Computed values

Compound  Space group  Theory  Bulk modulus K [GPa]
Ga6PdPtBa2  R-3m  MACE-MPA-0 (machine-learned potential)  63
SnInLaSr  F-43m  PET-OMat-S (machine-learned potential)  38
ordered Hg0.5Zn0.5Se0.5Te0.5  P3m1  SevenNet-0 (machine-learned potential)  41
Mn3NbTa2  P-3m1  r2SCAN  246
CsAsSeS5  P21/m  r²SCAN+rVV10  13
Cu3Pt4Mn2  C2/m  r2SCAN  189
NiIr2La2  Immm  MACE-MPA-0 (machine-learned potential)  106
TiGe  Cmcm  r2SCAN  134
MnMgBaS3  Cmcm  r2SCAN  50
Sn3As2Te2S4  R-3m  r²SCAN+rVV10  44
Sn4In8Cd3CoAs16  I-4m2  r²SCAN+rVV10  60
FeMnY2O6  P21/c  r²SCAN+U  179
Os6Hf2B  Fm-3m  r2SCAN  306
ordered GeSe0.875S0.125  P-1  r²SCAN+rVV10  29
TaTiSe4  P2/m  r²SCAN+rVV10  39
ordered Cs0.5K0.5CdAs0.25P0.75  Cm  PET-MAD-S 1.6 (machine-learned potential)  32
C6H6BrClKNO3S  P21/c  r²SCAN+rVV10  16
Zn2Cu5Ge  I4/mmm  r2SCAN  138
CoScSi2  Pnma  r2SCAN  149
Al3Ru2Mn  P4/mmm  r2SCAN  162
RuUB4  Cmmm  r2SCAN  237
Ag5Cu2Ca4  P2/m  r2SCAN  50
Ga3AuPd4Ba2  P-4m2  r2SCAN  80
AuBa2O3  Cmcm  r2SCAN  78
Zn13Y  Fm-3c  r2SCAN  96
PdRh2Hf3  P4/mmm  r2SCAN  179
Zr2HfN4  Cmcm  r2SCAN  238
TlSrB2O6  R-3  MACE-MPA-0 (machine-learned potential)  72
GaC4N2H4Cl3  C2/c  r²SCAN+rVV10  16
ordered Ba0.5Sr0.25Ca0.25Te  P2/m  r²SCAN+rVV10  35
ZrBa6O8  Fm-3m  PBEsol  82
AlIr7  Fm-3m  r2SCAN  344